First-principles data

formula & symmetry & case & method & remark & maximum PF/τ at 300 K [×10¹⁰ W/(m K² s)] & maximum PF/τ at 600 K [×10¹⁰ W/(m K² s)] & maximum PF/τ at 900 K [×10¹⁰ W/(m K² s)] \\
\hline
MgHg$_2$CdTe$_4$ & I$\bar{4}$2m, no. 121 & hole carriers & r²SCAN + spin-orbit coupling & The undoped crystal's own electrons and holes change the coefficient by 10 μV/K or more up to 10¹⁸ per cm³ at 600 K and up to 10¹⁹ at 900 K, and the second set's often at heavier doping and lower temperature too. Those values, of which some even have their sign reversed, hang on the gap, and on giving electrons and holes the same relaxation time. r2SCAN usually makes a gap too narrow. HSE06 gives these bands a gap of 0.85 eV & 5.7 & 16 & 31 \\